Calculated properties

[r²SCAN with HSE06 band edges] SnB4O7 [Pmn21], Si-on-B substitution, Wyckoff site 4b, x = 0.12, y = 0.67, z = 0.45, growth conditions minimizing the defect formation energy: formation energy E_f of the defect with charge +1 for a Fermi level at the top of the valence band = -0.59 eV, formation energy E_f of the defect with charge -1 for a Fermi level at the top of the valence band = 8.33 eV
[r²SCAN+U] RbSr2Cr2F11 [I4/mmm]: unsigned quadrupole coupling constant (QCC) of Sr = 7.79 MHz, highest-frequency Sr NQR line = 1.30 MHz, Cr-site Vzz = 0.49 ×10²¹ V/m², asymmetry parameter of the electric field gradient at Cr = 0.00, unsigned quadrupole coupling constant (QCC) of Cr = 1.79 MHz, highest-frequency Cr NQR line = 0.895 MHz
[DFT-r2SCAN] Cu6SnGe [Pmm2]: bulk elastic modulus = 133 GPa
[r²SCAN+rVV10 with HSE06 band edges] MgRh2O4(110) with a NbRuSb(110) overlayer: VBO (NbRuSb relative to MgRh2O4) = 1.14 eV, CBO (NbRuSb relative to MgRh2O4) = -0.99 eV
[r²SCAN+rVV10 shifted to the HSE06 gap] RbGdCdSe3 [Cmcm]: a-axis refractive index at 589 nm = 2.54, refractive index along the b axis at 589 nm = 2.39, refractive index along the c axis at 589 nm = 2.55
[DFT-r2SCAN] BaGaPO [P3m1], temperature: 300 K: cutoff frequency for 50% of the phonon heat transport = 49 cm^-1, cutoff frequency for 90% of the phonon heat transport = 146 cm^-1
[r²SCANh] ordered W0.25Mo0.75Se2 [P-6m2]: theoretical Eg (direct) = 1.749 eV
[DFT-r2SCAN] CrSnO4 [Cmmm], (100)-oriented surface, outermost layer O, subsurface CrSnO2: electron work function = 7.6 eV
[r²SCAN+U] BiMn2PtO8 [Cmmm]: elastic tensor component C44 = 55.2 GPa, elastic tensor component C55 = 133 GPa, elastic tensor component C66 = 29.6 GPa
[r²SCAN+U] Ca2MnWO6 [P21/c], at 300 K: cutoff frequency for 50% of the phonon heat transport = 68 cm^-1, cutoff frequency for 90% of the phonon heat transport = 204 cm^-1
[r²SCAN+rVV10 with HSE06 band edges] o'-P2O5, native O interstitial, in the growth limit that most favours this defect: formation energy E_f of the defect with charge +1 for a Fermi level at the top of the valence band = 1.85 eV, formation energy E_f of the defect with charge 0 for a Fermi level at the top of the valence band = 3.35 eV, formation energy E_f of the defect with charge -1 for a Fermi level at the top of the valence band = 6.50 eV, formation energy E_f of the defect with charge -2 for a Fermi level at the top of the valence band = 9.93 eV
[r²SCAN+rVV10] Ta3S2(010) on a Si2N2O(100) substrate: minimum distance across the interface d_min = 2.01 angstrom